La3ZnAlS7 (space group P63) / r2SCAN / elastic constant (C11): 112 GPa / elastic constant (C12): 34.8 GPa / elastic constant (C13): 47.5 GPa / elastic constant (C33): 64.6 GPa / elastic constant (C44): 32.7 GPa
cadmium diphosphide (CdP2) (space group I4122), CB electrons / HSE06+SOC / Seebeck coefficient at 600 K (doping 1e+18 per cm³): -492 μV/K / Seebeck coefficient at 600 K (doping 1e+19 per cm³): -296 μV/K / Seebeck coefficient at 600 K (doping 1e+20 per cm³): -125 μV/K
C15 GdIr2 / r2SCAN / sizes of spin moments (with spin-orbit coupling, Gd): 7.08 μB / net spin moment (with spin-orbit coupling): 6.97 μB per formula unit
KGaOS (space group Pmm2) / PBEsol / volume: 20.2 Å³/atom
Mg2SnGeP4 (space group I-4) / r2SCAN / energy above hull: 7 meV/atom / cohesive energy: 3.42 eV/atom / density: 3.21 g/cm³ / formation energy with spin-orbit coupling: -0.403 eV/atom
Ge3Te4 (space group R-3m) / HSE06+D3 / share of the heat-carrying phonons' scattering that is by four-phonon collisions at 300 K by the Boltzmann equation in HSE06: 7.7 % / free path beyond which half of the heat is carried at 300 K by the Boltzmann equation in HSE06: 13.8 nm
TbCuSi (space group P63/mmc) / r2SCAN / interband ε2 (0.5 eV): 7.2 / interband ε2 (0.75 eV): 9.9 / interband ε2 (1 eV): 68 / interband ε2 (1.25 eV): 36 / interband ε2 (1.5 eV): 25 / interband ε2 (2 eV): 12
CuScZrS4 (space group Imma), CB electrons / HSE06+SOC / highest power factor over relaxation time (300 K): 4.0 ×10¹⁰ W/(m K² s) / highest power factor over relaxation time (600 K): 15 ×10¹⁰ W/(m K² s) / highest power factor over relaxation time (900 K): 32 ×10¹⁰ W/(m K² s)